Computed values

crystal	space group	system	method	result
InGa3Se4	P21/m	sheet, 1 layer	r²SCAN+D4	cleavage energy 0.2 J/m2
MoRuCo2	P4/mmm	-	DFT (PBE)	lowest optical phonon at the zone centre (negative if imaginary) 138.8 cm⁻¹